[r2SCAN+rVV10] GeTe3(10-11) slab (#164): E_surf = 0.3 J/m²
[r2SCAN meta-GGA] monoclinic hafnia (#14), F_O-Mg_Hf associate: ΔE relative to the closest pair (lowest found, q = -1, d = 4.87 Å) = 0.62 eV, ΔE relative to the closest pair (lowest found, q = -1, d = 4.98 Å) = 0.64 eV
[r2SCAN meta-GGA] Zr5AgSn3 (#193): bulk elastic modulus = 115 GPa
[r2SCAN+U] InMoF6 (Fm-3m): hydrostatic pressure coefficient of the energy gap = 32.7 meV/GPa, calculated volume deformation potential of the band gap a_V = -3.26 eV, calculated rate of change of the minimum vertical gap with the natural logarithm of volume = -3.26 eV, d ln M/d ln V = 0.03, bulk modulus (K) = 99.9 GPa
[r2SCAN meta-GGA] V2FePt (#123): per-atom electron population of the occupied V(3d) states = 3.9, barycentre of the filled part of the V 3d band referenced to the Fermi energy = -1.98 eV, per-atom electron population of the occupied Fe(3d) states = 6.8, barycentre of the filled part of the Fe 3d band referenced to the Fermi energy = -2.31 eV, per-atom electron population of the occupied Pt(5d) states = 8.9, barycentre of the filled part of the Pt 5d band referenced to the Fermi energy = -4.29 eV
[r2SCAN+U shifted to the HSE06 gap] K2MnCl4·2H2O (#121): RI (long-wavelength limit) = 1.64, high-frequency relative permittivity = 2.69, 589 nm refractive index = 1.66, Δn(λ → ∞) = 0.044, Δn at 589 nm = 0.048, Abbe coefficient = 47
[r2SCAN+rVV10] EuGa2I6 (#146): E_hull = 0.0 meV atom⁻¹, cohesive energy = 2.88 eV per atom, crystal density = 4.75 g/cm^3, formation enthalpy with spin-orbit coupling = -0.955 eV per atom
[r2SCAN meta-GGA] Sc3Au2 (#127): ⟨q_Bader⟩(Sc) = 1.44 e, ⟨q_Bader⟩(Au) = -2.16 e
[r2SCAN meta-GGA] ordered CdSe0.5S0.5 (#26): electron effective mass = 0.12 m_e
[r2SCAN+rVV10] glassy Ta-Sc-O (cation ratio Ta:Sc = 90:10) (remark: a learned potential made the glass): mass per unit volume = 7.322 g/cm^3, Young modulus = 96.027 GPa, average cation coordination = 5.728, bond length averaged over all bonds = 1.978 Å, ΔE_form = -3.088 eV per atom
[r2SCAN meta-GGA] La3Ni7Ag2 (#166): dip position in the reflection spectrum = 390 nm, reflectivity at the bottom of the spectral dip = 52 %
[r2SCAN+rVV10] C12H14CaN4O8 (C2/c): density of states effective mass for electrons = 12 m_e, effective density of states in the conduction band at 300 K = 1.1e+21 per cm³, CB1–CB2 separation = 0.00 eV, hole effective mass m_p* = 3.2 m_e, hole DOS effective mass = 5.6 m_e, N_V (300 K) = 3.4e+20 per cm³
[r2SCAN meta-GGA] YNi2Al2 (#129): real part of the dielectric constant at a wavelength of 633 nm = -7.6, ε_2 at 633 nm = 15
[r2SCAN meta-GGA] LaNiAs (P63/mmc): Im ε_inter at ħω = 0.5 eV = 4.9, Im ε_inter at ħω = 0.75 eV = 8.5, Im ε_inter at ħω = 1 eV = 28, Im ε_inter at ħω = 1.25 eV = 19, Im ε_inter at ħω = 1.5 eV = 16, Im ε_inter at ħω = 2 eV = 17
[r2SCAN meta-GGA] Cr6C (C2/m): V/N = 10 Å³ per atom
[r2SCAN+rVV10] C12H33F12N6NaO12Si2 (#2): B/G = 2.60, longitudinal speed of sound = 4.77 km/s, transverse acoustic velocity = 2.40 km/s, average speed of sound = 2.69 km/s, T_Debye = 397 K, minimum lattice thermal conductivity = 1.3 W/mK
[r2SCAN+rVV10] Ba2Sb2S5 (#46): per-atom electron population of the occupied Ba(5p) states = 6.0, normalized first moment of the occupied Ba 5p projected density of states about the VBM = -13.25 eV, per-atom electron population of the occupied Sb(5s) states = 1.8, normalized first moment of the occupied Sb 5s projected density of states about the VBM = -9.00 eV, per-atom electron population of the occupied Sb(5p) states = 2.5, per-atom electron population of the occupied S(3p) states = 5.0
[r2SCAN+rVV10 shifted to the HSE06 gap] KInP2S7 (#5): photon energy hν at the 1 per micron onset of direct absorption = 3.35 eV, calculated E_onset − E_g = 0.18 eV, photon energy hν at the 10 per micron onset of direct absorption = 3.70 eV, direct contribution to the absorption coefficient at 589 nm = 0.00 per μm, ideal solar cell efficiency for a 0.5 μm thick absorber with direct absorption only = 2.1 %
[r2SCAN+rVV10] CsTbSiS4 (#19): vibrational free energy at 50 K = 40 meV atom⁻¹, vibrational free energy at 100 K = 36 meV atom⁻¹, vibrational free energy at 200 K = 17 meV atom⁻¹, vibrational free energy at 298 K = -12 meV atom⁻¹, vibrational free energy at 600 K = -141 meV atom⁻¹, vibrational free energy at 1000 K = -370 meV atom⁻¹
[r2SCAN meta-GGA] NbV4Ni4P4 (#87): maximum ρλ over the transport axes = 25.3 ×10⁻¹⁶ Ω m²
[r2SCAN+rVV10] Ca(BrO3)2 (#147): V/N = 15 Å³ per atom
[HISS] Nb3Mo3SiGe (R3): density of electronic states g(E) within roughly 0.2 eV on either side of the Fermi level = 0.250 states/eV per atom
[r2SCAN with HSE06 band edges] AlGaSb2 (001) with a Sc3Si5 overlayer (remark: this method failed a lab check: a barrier's change between two contacts on one III–V crystal; this method failed a lab check: a barrier's change between two nitrides or other such compounds on Si or Ge): n-type SBH = 0.26 eV, p-type SBH = 0.59 eV
[r2SCAN+rVV10 with HSE06 band edges] Rh(111) on BiOCl(001) (matlockite structure): n-type SBH = 0.0874 eV